Calculated properties

r²SCAN+rVV10 predicts that monoclinic LaBi3S6 (P21/m, No. 11) has a bulk over shear modulus of 2.35, a longitudinal sound speed of 3.48 km/s, a transverse sound speed of 1.81 km/s, a mean sound speed of 2.03 km/s, a Debye temperature of 204 K and a minimum lattice thermal conductivity of 0.45 W/(m K).